First-principles data

r²SCAN run on trigonal CaPaPt2P2 in P-3m1, no. 164 finished: Fermi velocity (RMS average) = 2.45 10⁵ m/s
r²SCAN run on hexagonal YBeC in P63/mmc, no. 194 finished: formation energy from the elements = -0.33 eV per atom
r2SCAN+U run on tetragonal FeAuF6 in I4/m, no. 87 finished: formation energy from the elements = -1.80 eV per atom
PBEsol run on tetragonal AgAl4 in I4/m, no. 87 finished: intrinsic resistivity at 300 K = 6.4 μΩ-cm
r²SCAN run on trigonal KFe4GaO8 in P3, no. 143 finished: calculated bandgap = 1.70 eV
r2SCAN+rVV10 run on monoclinic Cs2TeSeS in P21, no. 4 finished: net spin moment = 0.00 μB per atom
PBE run on trigonal ordered Cd0.75Zn0.25Se in P3m1, no. 156, In_Cd (site 1 of 3), 1/12 substitution (remark: doubtful: it includes the strain energy of another functional's geometry) finished: ΔE_sub = 0.71 eV
r²SCAN run on tetragonal BaOs2P2 in I4/mmm, no. 139 finished: crystal density = 9.55 g/cm^3, decomposition energy ΔEd (compound minus competing phases) = -131 meV per atom, crystal binding energy relative to isolated atoms = 5.82 eV per atom, density of states at the Fermi energy = 0.34 per eV per atom
PBE run on monoclinic ordered Sn0.5Ge0.5Te in Cm, no. 8, (010) surface, thickness t = 6.4 Å finished: calculated bandgap = 0.29 eV
r2SCAN, of the electrons alone, at long wavelengths run on trigonal WPo3O9 in P-3, no. 147 finished: birefringence Δn = 0.271, n = 2.372
PBEsol run on tetragonal TiTaMo2 in P4mm, no. 99 finished: Debye temperature ΘD from the average sound velocity = 357.2 K
PBE+D3(BJ) run on rhombohedral ZnSiN2 in R3m, no. 160, (0001) plane strained biaxially by +0.75% finished: CBM effective mass = 0.22 m₀